Computed values

Task: estimate the r2SCAN result for pseudo-hollandite TlCr5S8.
Answer: distance to the next valence band of its spin 0.22 eV

Task: estimate the r²SCAN+U+rVV10 result for CuFeI2Br2 (P1).
Answer: distance to the next valence band of its spin 0.01 eV